Calculated properties

disilicon dinitride oxide (110) (Cmc21)/tellurium trioxide (01-12) (R-3c) heterointerface | r2SCAN+rVV10 with HSE06 band edges | ΔE_v (film relative to the substrate): 0.579 eV | ΔE_c (film relative to the substrate): 4.08 eV